Computed values

| Formula | Symmetry | Functional | Result |
|---|---|---|---|
| Al2CoLa8 | No. 12 | r2SCAN meta-GGA | 5d-projected electron count per La site in the occupied bands 2.3; normalized first moment of the occupied La 5d projected density of states about E_F -1.32 eV; 4f-projected electron count per La site in the occupied bands 0.2; normalized first moment of the occupied La 4f projected density of states about E_F -0.97 eV; 3d-projected electron count per Co site in the occupied bands 7.9; normalized first moment of the occupied Co 3d projected density of states about E_F -1.75 eV |
| Au5Ba2Pt5 | No. 47 | r2SCAN meta-GGA | C_abs/V of a small sphere in water (400–700 nm) 16 μm²/μm³; C_abs/V of a small sphere in water (700–1350 nm) 4.2 μm²/μm³ |
| ScSi3 | No. 63 | r2SCAN meta-GGA | bulk modulus K 97 GPa |
| Pt4Si | No. 129 | MACE-MPA-0 (machine-learned potential) | volume per atom 15.6 Å3/atom |